formula; space group; system; functional; remark; result
Li₁₄MnN₅; Cmcm; -; r²SCAN; -; "density 1.67 g/cm³; energy above competing phases 47 meV/atom; cohesive energy 2.91 eV/atom"
Sr₄Zr₃TiO₁₂; P1̄; Zr on the Sr site, 2i Wyckoff site with reduced coordinates (0.5, 0.98, 0.74); r2SCAN with HSE06 band edges; further charges may be stable; "zero phonon line (hole capture at charge +1) 3.80 eV; relaxation energy (hole capture at charge +1) 0.98 eV; mean phonon energy (hole capture at charge +1) 76 meV; lower bound on the Huang Rhys factor (hole capture at charge +1) 12.9; classical barrier to nonradiative capture (hole capture at charge +1) 2.02 eV; emission peak if radiative (hole capture at charge +1) 2.82 eV"
BiSF; Pnma; -; r2SCAN+rVV10; -; calculated band gap 2.23 eV
Ta₂WMn; P4/mmm; -; SevenNet-0 (machine-learned potential); -; volume 15.7 Å³ per atom
Y3Ag2Al9; Immm; -; r²SCAN; -; states at the Fermi level 0.28 per eV per atom
YMnAlO₅; Pbam; -; r2SCAN+U and HSE06; -; "strongest infrared line 510 cm-1; strongest infrared line's intensity 1459 km/mol; total infrared intensity 7160 km/mol; highest polar longitudinal frequency 840 cm-1"
RbNaMoS₄; P2₁/m; -; r2SCAN+rVV10; -; "electron mass (along b) 0.60 m_e; electron mass (at 19° from a) 1.4 m_e; electron mass (at 19° from the normal to the ab plane) 2.6 m_e"
CoRuTe4; P21/c; -; r²SCAN; -; volume 22.1 Å³ per atom